Calculated properties

Task: estimate the HSE06 result for KNbPSe5 [C2/m, monoclinic].
Answer: computed band gap 1.29 eV

Q: What does r2SCAN+rVV10 with HSE06 band edges give for orthorhombic K2S3(010) deposited on 4H SiC(11-20)?
A: The valence band offset E_v(K2S3) − E_v(SiC) is 0.20 eV and the conduction band offset E_c(K2S3) − E_c(SiC) is -0.58 eV.

Q: What does r2SCAN+rVV10 give for amorphous La19.4Hf8.4Zr6.2Si2.6O63.4 (remark: a learned potential made the glass)?
A: The dielectric constant (electronic part) is 4.19 and the ε_s is 22.6.

Task: estimate the rVV10 result for ordered TaSe0.75S1.25 [Cm, monoclinic].
Answer: incompressibility 45 GPa

Q: What does r²SCAN give for Ti3Co4Ga [R-3m, rhombohedral]?
A: The zz component of the Ga electric-field-gradient tensor in its principal axis system is 1.36 ×10²¹ V/m², the asymmetry parameter η of the Ga EFG tensor is 0.00, the Ga quadrupolar coupling constant C_Q (absolute value) is 5.62 MHz and the position of the highest-frequency peak in the gallium NQR spectrum is 2.81 MHz.

Task: estimate the r2SCAN+rVV10 result for Sn2(SO4)3 [R-3, rhombohedral].
Answer: rms displacement of Sn along c at 298 K 0.106 Å, u_rms of Sn perpendicular to c at 298 K 0.092 Å, rms displacement of S along c at 298 K 0.104 Å, u_rms of S perpendicular to c at 298 K 0.087 Å, rms displacement of O along c at 298 K 0.134 Å and u_rms of O perpendicular to c at 298 K 0.116 Å

Task: estimate the AM05 result for Cs2CdGeS4 [I-4, tetragonal].
Answer: directionally averaged hole effective mass (harmonic mean) 1.682 mₑ

Task: estimate the r²SCAN result for HfZrPd [P4/mmm].
Answer: R at λ = 450 nm 55 %, R at λ = 550 nm 61 %, R at λ = 633 nm 62 % and R at λ = 650 nm 61 %

Task: estimate the r²SCAN result for Cu5Al2Si [Pbam].
Answer: imaginary part of the dielectric constant due to interband transitions at 0.5 eV 58, imaginary part of the dielectric constant due to interband transitions at 0.75 eV 58, imaginary part of the dielectric constant due to interband transitions at 1 eV 45, imaginary part of the dielectric constant due to interband transitions at 1.25 eV 39, imaginary part of the dielectric constant due to interband transitions at 1.5 eV 30 and imaginary part of the dielectric constant due to interband transitions at 2 eV 21

Q: What does r2SCAN+rVV10 give for Hg3Al2Se6 [R3, rhombohedral]?
A: The convex hull distance ΔE_hull is 50 meV atom⁻¹, the cohesive energy is 2.92 eV per atom, the ρ is 6.28 g/cm3 and the heat of formation with spin-orbit effects included is -0.566 eV per atom.

Task: estimate the r²SCAN result for NiPdSe [Pnma, orthorhombic].
Answer: Drude plasma energy ħΩ_p 3.31 eV, RMS Fermi velocity 3.33 ×10⁵ m/s, ρ_0 × λ 16.2 ×10⁻¹⁶ Ω m², smallest principal plasma frequency 2.76 eV, maximum plasma energy ħω_p 3.93 eV and resistivity–mean free path product along the best axis 12.2 ×10⁻¹⁶ Ω m²

Task: estimate the r²SCAN result for Y5ON4 [I4/m, tetragonal].
Answer: magnetic moment 0.00 μ_B/atom

Task: estimate the HSE06 result for SrReF6 [R-3, rhombohedral].
Answer: computed band gap 4.25 eV

Task: estimate the HSE06 result for KBiCd2F8 [Pmmm, orthorhombic].
Answer: computed band gap 5.56 eV

Task: estimate the r²SCAN result for Li3TlMg4F12 [Im-3, cubic].
Answer: asymmetry parameter η of the Mg EFG tensor 0.00, Mg quadrupolar coupling constant C_Q (absolute value) 2.71 MHz, position of the highest-frequency peak in the magnesium NQR spectrum 0.812 MHz, zz component of the F electric-field-gradient tensor in its principal axis system 3.70 ×10²¹ V/m² and asymmetry parameter η of the F EFG tensor 0.59

Q: What does r²SCAN give for FeCoRhGa [F-43m, cubic]?
A: The volume scaling exponent of the magnetic moment is 0.29 and the bulk modulus −V(∂P/∂V) is 204 GPa.

Task: estimate the r²SCAN result for NiSi2P3 [Imm2, orthorhombic].
Answer: Drude plasma energy ħΩ_p 2.62 eV, RMS Fermi velocity 4.67 ×10⁵ m/s, ρ_0 × λ 34.9 ×10⁻¹⁶ Ω m², smallest principal plasma frequency 1.85 eV, maximum plasma energy ħω_p 3.65 eV and resistivity–mean free path product along the best axis 18.1 ×10⁻¹⁶ Ω m²

Q: What does HSE06 give for Al on the Zr site (Al_Zr) in ordered Hf0.25Zr0.75O2 [I-42m, tetragonal] (Wyckoff 2b, (x, y, z) = (0, 0, 0.5)) (remark: further charges may be stable)?
A: The E(+1/+3) - E_VBM is 1.13 eV, the E_CBM - E(+1/+3) is 4.71 eV, the E(-1/+1) - E_VBM is 1.52 eV and the E_CBM - E(-1/+1) is 4.32 eV.

Task: estimate the HSE06 result for the Si-vacancy pair (Si_Sc–Va_Sc) in cubic scandium oxide [Ia-3, cubic] (remark: the host may rearrange around Si_Sc–v_Sc(+2)).
Answer: total magnetisation (charge state +2) 2 Bohr magnetons

Q: What does r2SCAN+SOC give for NiSn [P6/mmm, hexagonal]?
A: The DOS near E_F (about ±0.2 eV) is 0.606 states/eV per atom.

Task: estimate the r²SCAN result for Ba4Au3In [Pmm2].
Answer: reflectance dip wavelength 400 nm and reflectance at the dip 27 %

Task: estimate the r²SCAN result for ZnSnF6 (zinc hexafluorostannate) [R-3, rhombohedral] (T = 300 K).
Answer: grain-interior phonon thermal conductivity parallel to a at 100 nm grain size 3.7 W/m-K, κ_L along b in a single 100 nm grain 3.7 W/m-K and lattice thermal conductivity κ_L of an individual 100 nm crystallite along the c axis 5.1 W/m-K

Task: estimate the r²SCAN result for InGaBP3 [Cm, monoclinic].
Answer: minimum optical phonon frequency ω_min at the Γ point (imaginary modes negative) 85.70 cm⁻¹, directionally averaged lattice thermal conductivity κ_L at room temperature 26.18 W/m-K and orientation-averaged phonon thermal conductivity at room temperature for isotopically pure material 26.69 W/m-K

Task: estimate the r2SCAN+rVV10 shifted to the HSE06 gap result for Cs2CuNbS4 [Fddd].
Answer: n_a(589 nm) 2.43, refractive index for 589 nm light polarised parallel to the b-axis 2.20 and c-axis refractive index at 589 nm 2.17

Q: What does MS-PBEl give for Heusler YCu2In?
A: The DOS near E_F (about ±0.2 eV) is 0.344 states/eV per atom and the mean Fermi velocity ⟨v_F⟩ is 6.846 10⁵ m/s.

Q: What does r2SCAN+rVV10 give for 3C-Ag(100)/tetragonal Ta2B(001)?
A: The interfacial work of separation is 3.33 J m⁻², the minimum interfacial distance is 2.80 Å and the V_CPD is -0.697 eV.

Q: What does HSE06 give for Bi6Ti3TeO18 [P1, triclinic]?
A: The computed smallest direct gap is 3.75 eV, the computed fundamental gap including spin–orbit effects is 3.63 eV and the computed minimum direct band gap with spin-orbit coupling is 3.70 eV.

Q: What does r²SCAN give for ZrMnFe [Imma]?
A: The zz component of the Zr electric-field-gradient tensor in its principal axis system is -0.47 ×10²¹ V/m², the asymmetry parameter η of the Zr EFG tensor is 0.62, the Zr quadrupolar coupling constant C_Q (absolute value) is 2.00 MHz, the position of the highest-frequency peak in the zirconium NQR spectrum is 0.563 MHz, the zz component of the Mn electric-field-gradient tensor in its principal axis system is -3.59 ×10²¹ V/m² and the asymmetry parameter η of the Mn EFG tensor is 0.05.

Task: estimate the r²SCAN result for Co4Rh3 [I4/mmm, tetragonal].
Answer: ρλ along the worst axis 12.2 ×10⁻¹⁶ Ω m² and degree of spin polarization of the current 25 %

Task: estimate the r²SCAN result for NaHg2O2I [P6222, hexagonal].
Answer: slope of E_g(T) at room temperature from lattice expansion alone -0.05 meV/K, thermal-expansion term of the zero-point band-gap renormalisation -6 meV and ΔE_g(300 K) from thermal expansion (incl. zero-point) -17 meV

Task: estimate the r²SCAN result for LaPdPtAl [R3m, rhombohedral].
Answer: Drude plasma energy ħΩ_p 5.06 eV, RMS Fermi velocity 6.03 ×10⁵ m/s, ρ_0 × λ 12.7 ×10⁻¹⁶ Ω m², smallest principal plasma frequency 3.99 eV, maximum plasma energy ħω_p 5.52 eV and resistivity–mean free path product along the best axis 11.3 ×10⁻¹⁶ Ω m²

Task: estimate the r2SCAN+rVV10 with HSE06 band edges result for vanadium on the Cd site in ordered Hg0.75Cd0.25S [Pmn21, orthorhombic] (remark: further charges may be stable).
Answer: unpaired-electron count n_unp at a net charge of +3 0.00, unpaired-electron count n_unp at a net charge of +2 1 and unpaired-electron count n_unp at a net charge of +1 2